Calculated properties

We ran r2SCAN on Na2GdTbO4 (I-4m2) and found that its net magnetisation (Tb-4f moments not included) is 0.00 μB per formula unit.